Calculated properties

Experimentally, unstrained P (phase not stated) has a density of 1.82 g/cm³ (300 K). r²SCAN+D3(BJ) predicts that rhombohedral P (-0.5% [1-100] uniaxial strain) has a lattice parameter a of 3.428 angstrom, a cell parameter along the c axis of 9.051 angstrom, a calculated density of 3.338 g/cm3, an average nearest-neighbor distance of 2.278 angstrom, a shortest bond length from P to its first coordination sphere of 2.278 angstrom and a distance from phosphorus to the furthest atom in its first coordination sphere of 2.289 angstrom.